Calculated properties

1. KAlF2Cl2 (P4/mmm, no. 123): DFT (r2SCAN) cell volume per atom 18.2 Å³ per atom
2. VWIr2 (Cmmm, no. 65): hybrid DFT (HSE06) cell volume per atom 14.2 Å³ per atom
3. CaAuAs (Cmcm, no. 63): DFT (r2SCAN) cell volume per atom 22.4 Å³ per atom
4. RuPtGa2 (P4/mmm): r²SCAN+rVV10 cell volume per atom 13.9 Å³ per atom